Calculated properties

hexagonal Ta3Se4 (No. 176) by r2SCAN meta-GGA => Fermi-level DOS including spin-orbit effects 0.42 per eV per atom
orthorhombic Sr2Au9Zn3 (No. 21) by r2SCAN meta-GGA => Fermi-level DOS including spin-orbit effects 0.27 per eV per atom
LiMgPtSn (F-43m) by r2SCAN meta-GGA => Fermi-level DOS including spin-orbit effects 0.25 per eV per atom
monoclinic Y4SbAs2P (No. 10) by r2SCAN+rVV10 => Fermi-level DOS including spin-orbit effects 0.09 per eV per atom
orthorhombic La4PdSn8 (No. 25) by r2SCAN meta-GGA => Fermi-level DOS including spin-orbit effects 0.38 per eV per atom
SrCu2Sb2 (P4/nmm) by r2SCAN meta-GGA => Fermi-level DOS including spin-orbit effects 0.30 per eV per atom
monoclinic La3Pd2Sn4 (No. 12) by r2SCAN meta-GGA => Fermi-level DOS including spin-orbit effects 0.49 per eV per atom
monoclinic La8NiSn2 (No. 12) by r2SCAN meta-GGA => Fermi-level DOS including spin-orbit effects 0.84 per eV per atom
hexagonal Nb2Co3Ir (No. 194) by r2SCAN meta-GGA => Fermi-level DOS including spin-orbit effects 1.20 per eV per atom, binding energy per atom relative to free atoms (SOC included) 5.71 eV per atom
Ca3Pd3Tl2Pb (Amm2) by r2SCAN meta-GGA => Fermi-level DOS including spin-orbit effects 0.42 per eV per atom
rhombohedral Ba6AgAu2N (No. 146) by r2SCAN meta-GGA => Fermi-level DOS including spin-orbit effects 0.72 per eV per atom
monoclinic Pd8Pt2Ge (No. 12) by r2SCAN meta-GGA => Fermi-level DOS including spin-orbit effects 1.08 per eV per atom
tetragonal TaFeRh2 (No. 123) by r2SCAN meta-GGA => Fermi-level DOS including spin-orbit effects 0.42 per eV per atom, binding energy per atom relative to free atoms (SOC included) 6.12 eV per atom
tetragonal Sr2Au4In3Ge (No. 115) by r2SCAN meta-GGA => Fermi-level DOS including spin-orbit effects 0.41 per eV per atom
orthorhombic Y4InTe2 (No. 63) by r2SCAN+rVV10 => Fermi-level DOS including spin-orbit effects 0.61 per eV per atom
hexagonal Ti3Rh2IrGa3 (No. 189) by r2SCAN meta-GGA => Fermi-level DOS including spin-orbit effects 0.39 per eV per atom
triclinic ScTaNb4 (No. 2) by r2SCAN meta-GGA => Fermi-level DOS including spin-orbit effects 1.19 per eV per atom, binding energy per atom relative to free atoms (SOC included) 6.06 eV per atom
monoclinic RbTl2PuCl8 (No. 10) by r2SCAN+rVV10 => Fermi-level DOS including spin-orbit effects 0.08 per eV per atom
TlCrIrO6 (P312) by r2SCAN meta-GGA => Fermi-level DOS including spin-orbit effects 0.29 per eV per atom
Li4Pt3Si (R32) by r2SCAN meta-GGA => Fermi-level DOS including spin-orbit effects 0.25 per eV per atom, binding energy per atom relative to free atoms (SOC included) 4.03 eV per atom
Ho5Ni2Bi (I4/mcm) by r2SCAN meta-GGA => Fermi-level DOS including spin-orbit effects 0.79 per eV per atom
tetragonal La2Au3Al4Sn (No. 115) by r2SCAN meta-GGA => Fermi-level DOS including spin-orbit effects 0.36 per eV per atom
tetragonal CaIrSiN (No. 129) by r2SCAN meta-GGA => Fermi-level DOS including spin-orbit effects 0.16 per eV per atom, binding energy per atom relative to free atoms (SOC included) 5.64 eV per atom
tetragonal LaAu2Zn6 (No. 123) by r2SCAN meta-GGA => Fermi-level DOS including spin-orbit effects 0.32 per eV per atom
rhombohedral Pd6AuIn8 (No. 148) by r2SCAN meta-GGA => Fermi-level DOS including spin-orbit effects 0.38 per eV per atom
rhombohedral Ta4Nb3Co6 (No. 166) by r2SCAN meta-GGA => Fermi-level DOS including spin-orbit effects 0.93 per eV per atom, binding energy per atom relative to free atoms (SOC included) 6.03 eV per atom
monoclinic Ba2SnTe5 (No. 8) by r2SCAN+rVV10 => Fermi-level DOS including spin-orbit effects 0.07 per eV per atom
cubic Au6SiBi2 (No. 225) by r2SCAN meta-GGA => Fermi-level DOS including spin-orbit effects 0.43 per eV per atom
MgWNi14 (P4/mmm) by r2SCAN meta-GGA => Fermi-level DOS including spin-orbit effects 0.92 per eV per atom, binding energy per atom relative to free atoms (SOC included) 4.59 eV per atom
tetragonal Ti3WNi2 (No. 123) by r2SCAN meta-GGA => Fermi-level DOS including spin-orbit effects 1.08 per eV per atom, binding energy per atom relative to free atoms (SOC included) 5.33 eV per atom
tetragonal Hf2Pd9Bi (No. 123) by r2SCAN meta-GGA => Fermi-level DOS including spin-orbit effects 0.24 per eV per atom
Au2HfIn (P4/mmm) by r2SCAN meta-GGA => Fermi-level DOS including spin-orbit effects 0.45 per eV per atom